First-principles data

SevenNet-l3i5 (machine-learned potential) run on K₃SeO₄F (I4/mcm) finished: unit-cell volume = 648.7 Å³, number of formula units Z = 4, volume per atom = 18.02 Å³